Simulation summary

Ga3PAs2 in P3m1; WC; unit cell volume 133.1 Å³; number of formula units Z 1
Co2HfSi2 in Fmmm; HSE06; conventional cell volume 259.4 Å³; number of formula units Z 4
ordered Zr0.5Ti0.5V5 in C2/m; r2SCAN; unit cell volume (24 atoms) 344.5 Å³
CuAl2 in Cmcm; HSE06; unit-cell volume 176.4 Å³; number of formula units Z 4